Fe2Mg2OTe3 (P-4m2), uudd state by N12 => largest spin moment on one atom 2.568 μB, energy relative to the parallel start -88.76 meV per Fe atom
CmCl3 (P6_3/m), shear strain of +2.4% between the [11-20] and [1-100] directions by PBEsol+U => largest spin moment on one atom 6.769 μB, energy relative to the unstrained cell 0.765 meV/atom, shear stress 0.422 GPa
γ-manganese sulfide, ↑↓↑↓ spin order by HSE06 => largest spin moment on one atom 4.447 μB; vs lab value: MnS (wurtzite, P63mc): ordered moment 5 μB (for Mn)
KRuO3 (P21/c), -0.5% biaxial strain in the (001) plane by optPBE-vdW => largest spin moment on one atom 0.614 μB
C8H20AsLiO4 (C2/c), at 6 GPa by LC-ωPBE => largest spin moment on one atom 0.767 μB
vanadium(III) fluoride (Pm-3m), parallel magnetic moments by HSE06 => largest spin moment on one atom 1.538 μB
K2NaCrH6 (Fm-3m), (110) surface, 5.7 Å film by GAM => largest spin moment on one atom 3.127 μB
Mn2CoAl (F-43m) by MS0 => largest spin moment on one atom 3.554 μB
CrCdInF6 (P312) by r²SCAN+SOC => largest spin moment on one atom 2.849 μB, largest orbital moment on one atom, in size 0.026 μB
AgCuAsO4 (I-4), neutral Ag-on-Cu antisite, 28-atom cell by r2SCAN => largest spin moment on one atom 0.649 μB
MnFe3PdNi (Pm) by HSE12s (remark: doubtful: a reported test of magnetic order or of stability may not show what is said of it) => largest spin moment on one atom 4.142 μB
Ba2CrTaSO5 (I4mm) by LAK (remark: not the ground state) => largest spin moment on one atom 2.843 μB
MgMn3Hg2Te6 (C2), constrained to the MgCd3Hg2Te6 lattice by r2SCAN => largest spin moment on one atom 4.464 μB
gadolinium pyrosilicate (C2/m), at 5 GPa by BEEF-vdW => largest spin moment on one atom 6.761 μB
Ti3VTe6 (R-3) by HSE06 (remark: doubtful) => largest spin moment on one atom 2.369 μB
NaMoIn2F6 (P4/mmm) by PBEsol => largest spin moment on one atom 2.483 μB